First-principles data

With r2SCAN+U shifted to the HSE06 gap, we obtain for CoAs₂Te₂O₁₀ (space group P1̄) an energy at which direct absorption first reaches 1 per micrometre of 3.65 eV, a calculated absorption onset relative to the band gap of 0.14 eV, an energy at which direct absorption first reaches 10 per micrometre of 4.18 eV, a direct contribution to the absorption coefficient at 589 nm of 0.00 per μm and a maximum theoretical PV efficiency for a 0.5-micrometer-thick absorber (direct absorption only) of 0.7 %.